First-principles data

monoclinic Rb2KTlI4 in P2/m by HSE06 => volume of the unit cell (8 atoms) 386.9 Å³
Al4Pb in I4/m by r2SCAN => conventional cell volume 195.9 Å³, number of formula units Z 2